First-principles data

OFR2 predicts that CrIr<sub>3</sub> (#221) has a net moment per formula unit of 1.24 μB.

r2SCAN predicts that Sr<sub>2</sub>(AsO<sub>4</sub>)Cl (#64) has a magnetic moment of 0.00 μB per formula unit.

PBE0 gives lithium zirconate (#70) a total spin moment of 0.00 μB per formula unit.

r2SCAN+rVV10 predicts that FePSe<sub>4</sub> (#12) (remark: another spin order may be lower) has a total spin moment per formula unit of 1.00 μB.

vdW-DF-cx predicts that Ge2MnTe4 (R-3m) (remark: other calculations of this phase find no net moment) has a magnetic moment of 3.36 μB per formula unit.

r2SCAN gives Lu<sub>2</sub>TiAl<sub>3</sub> (#166) a total spin moment of 0.00 μB/formula unit.

r2SCAN+U predicts that dichromium pentoxide (#59) has a total spin moment of 0.00 μB per formula unit.

r2SCAN gives Lu<sub>2</sub>BiAs (#194) a total magnetic moment of 0.00 μB/formula unit.

PBEsol+SOC predicts that UIrSn (#189) (remark: other calculations of this phase find no net moment) has a total spin moment per formula unit of 1.77 μB.

HSEsol gives CsErS<sub>2</sub> (#166) (remark: 4f moments left out) a total spin moment per formula unit of 0.00 μB.

BEEF-vdW gives Fe<sub>3</sub>Pd<sub>3</sub>Pt<sub>2</sub> (#47) a total spin moment of 10.79 μB/formula unit.

r2SCAN gives MgAlSiP<sub>3</sub> (#20) a net magnetic moment of 0.00 μB per formula unit.

r2SCAN+rVV10 predicts that LaTeCl (#59) has a magnetic moment per formula unit of 0.00 μB.

r2SCAN predicts that MnNi5Zn6 (Immm) has a magnetic moment of 3.68 μB/formula unit.

HSEsol predicts that CdGaAlS4 (P3m1) has a net magnetic moment of 0.00 μB per formula unit.

r2SCAN predicts that PuGe<sub>3</sub> (#123) has a total spin moment of 0.00 μB per formula unit.